Computed values

YMn4Si2 [Cmmm]
functional: r²SCAN
N_4d(E_F) of Y in states/(eV·Y atom): 0.28
N_3d(E_F) of Mn in states/(eV·Mn atom): 0.39
N_3p(E_F) of Si in states/(eV·Si atom): 0.084

HfTiCu2 [Pmmn]
functional: r²SCAN
N_5d(E_F) of Hf in states/(eV·Hf atom): 0.78
N_3d(E_F) of Ti in states/(eV·Ti atom): 0.70
N_3d(E_F) of Cu in states/(eV·Cu atom): 0.099

Sc4C2TeS [P-6m2]
functional: r²SCAN
N_3d(E_F) of Sc in states/(eV·Sc atom): 0.25
N_2p(E_F) of C in states/(eV·C atom): 0.029
N_5s(E_F) of Te in states/(eV·Te atom): 0.002
N_5p(E_F) of Te in states/(eV·Te atom): 0.28
N_3p(E_F) of S in states/(eV·S atom): 0.018

Ti2CrNi9 [P4/mmm]
functional: r²SCAN
N_3d(E_F) of Ti in states/(eV·Ti atom): 0.32
N_3d(E_F) of Cr in states/(eV·Cr atom): 2.88
N_3d(E_F) of Ni in states/(eV·Ni atom): 0.50

β-Ni3Sb [Fm-3m]
functional: r²SCAN
N_3d(E_F) of Ni in states/(eV·Ni atom): 0.63
N_5s(E_F) of Sb in states/(eV·Sb atom): 0.046
N_5p(E_F) of Sb in states/(eV·Sb atom): 0.31

BaAg2AsTe4 [I222]
functional: r2SCAN+rVV10
N_4d(E_F) of Ag in states/(eV·Ag atom): 0.088
N_5d(E_F) of Ba in states/(eV·Ba atom): 0.10
N_4s(E_F) of As in states/(eV·As atom): 0.35
N_4p(E_F) of As in states/(eV·As atom): 0.071
N_5s(E_F) of Te in states/(eV·Te atom): 0.010
N_5p(E_F) of Te in states/(eV·Te atom): 0.60

La3Ga4Al7 [C2/m]
functional: r²SCAN
N_5d(E_F) of La in states/(eV·La atom): 0.32
N_4f(E_F) of La in states/(eV·La atom): 0.096
N_4s(E_F) of Ga in states/(eV·Ga atom): 0.046
N_4p(E_F) of Ga in states/(eV·Ga atom): 0.15
N_3p(E_F) of Al in states/(eV·Al atom): 0.14

DyPaPo4 [Imm2]
functional: r2SCAN+rVV10
N_5d(E_F) of Dy in states/(eV·Dy atom): 0.12
N_6d(E_F) of Pa in states/(eV·Pa atom): 0.10
N_5f(E_F) of Pa in states/(eV·Pa atom): 0.65
N_6p(E_F) of Po in states/(eV·Po atom): 0.090

Sc3Zr2Ag [P4/mmm]
functional: r²SCAN
N_3d(E_F) of Sc in states/(eV·Sc atom): 0.95
N_4d(E_F) of Zr in states/(eV·Zr atom): 1.12
N_4d(E_F) of Ag in states/(eV·Ag atom): 0.036

ThCr2Si2-type SrRh2As2
functional: r²SCAN
N_4d(E_F) of Sr in states/(eV·Sr atom): 0.44
N_4d(E_F) of Rh in states/(eV·Rh atom): 0.81
N_4s(E_F) of As in states/(eV·As atom): 0.032
N_4p(E_F) of As in states/(eV·As atom): 0.40

Ti5Nb3 [Pmm2]
functional: r²SCAN
N_3d(E_F) of Ti in states/(eV·Ti atom): 1.02
N_4d(E_F) of Nb in states/(eV·Nb atom): 0.83

Hf2TaRu5B2 [P4/mbm]
functional: r²SCAN
N_5d(E_F) of Hf in states/(eV·Hf atom): 0.24
N_5d(E_F) of Ta in states/(eV·Ta atom): 0.18
N_4d(E_F) of Ru in states/(eV·Ru atom): 0.30
N_2p(E_F) of B in states/(eV·B atom): 0.12

Ag2OF [Imma]
functional: r²SCAN
N_4d(E_F) of Ag in states/(eV·Ag atom): 0.065
N_2p(E_F) of O in states/(eV·O atom): 0.10
N_2p(E_F) of F in states/(eV·F atom): 0.018

LaY3Se4 [Pm-3m]
functional: r2SCAN+rVV10
N_5d(E_F) of La in states/(eV·La atom): 0.69
N_4f(E_F) of La in states/(eV·La atom): 0.23
N_4d(E_F) of Y in states/(eV·Y atom): 0.91
N_4p(E_F) of Se in states/(eV·Se atom): 0.080

YMgFe4 [F-43m]
functional: r²SCAN
N_4d(E_F) of Y in states/(eV·Y atom): 0.40
N_3d(E_F) of Fe in states/(eV·Fe atom): 0.54

Ba5MgAg4 [P4/mmm]
functional: r²SCAN
N_5d(E_F) of Ba in states/(eV·Ba atom): 1.23
N_4d(E_F) of Ag in states/(eV·Ag atom): 0.035

SrGaSi [P6_3/mmc]
functional: r²SCAN
N_4d(E_F) of Sr in states/(eV·Sr atom): 0.52
N_4s(E_F) of Ga in states/(eV·Ga atom): 0.025
N_4p(E_F) of Ga in states/(eV·Ga atom): 0.24
N_3p(E_F) of Si in states/(eV·Si atom): 0.16

Bi (bismuth) [I4/mmm]
functional: r2SCAN+rVV10
N_6s(E_F) of Bi in states/(eV·Bi atom): 0.038
N_6p(E_F) of Bi in states/(eV·Bi atom): 0.43

Sr2Ni3ZnGe4 [P-4m2]
functional: r²SCAN
N_4d(E_F) of Sr in states/(eV·Sr atom): 0.37
N_3d(E_F) of Ni in states/(eV·Ni atom): 0.55
N_3d(E_F) of Zn in states/(eV·Zn atom): 0.017
N_4s(E_F) of Ge in states/(eV·Ge atom): 0.030
N_4p(E_F) of Ge in states/(eV·Ge atom): 0.42

MnFeIrGe [Pmn2_1]
functional: r²SCAN
N_3d(E_F) of Mn in states/(eV·Mn atom): 0.37
N_3d(E_F) of Fe in states/(eV·Fe atom): 0.74
N_5d(E_F) of Ir in states/(eV·Ir atom): 0.45
N_4s(E_F) of Ge in states/(eV·Ge atom): 0.023
N_4p(E_F) of Ge in states/(eV·Ge atom): 0.24

Pt8Si [I4/mmm]
functional: r²SCAN
N_5d(E_F) of Pt in states/(eV·Pt atom): 1.08
N_3p(E_F) of Si in states/(eV·Si atom): 0.13

SrCu2SbAs [P4/nmm]
functional: r²SCAN
N_4d(E_F) of Sr in states/(eV·Sr atom): 0.16
N_3d(E_F) of Cu in states/(eV·Cu atom): 0.19
N_5s(E_F) of Sb in states/(eV·Sb atom): 0.013
N_5p(E_F) of Sb in states/(eV·Sb atom): 0.60
N_4s(E_F) of As in states/(eV·As atom): 0.042
N_4p(E_F) of As in states/(eV·As atom): 0.48

LaMg3Ga2 [C2/m]
functional: r²SCAN
N_5d(E_F) of La in states/(eV·La atom): 0.73
N_4f(E_F) of La in states/(eV·La atom): 0.077
N_4s(E_F) of Ga in states/(eV·Ga atom): 0.017
N_4p(E_F) of Ga in states/(eV·Ga atom): 0.38

PtCu2Zn [I-4m2]
functional: r²SCAN
N_5d(E_F) of Pt in states/(eV·Pt atom): 0.19
N_3d(E_F) of Cu in states/(eV·Cu atom): 0.089
N_3d(E_F) of Zn in states/(eV·Zn atom): 0.008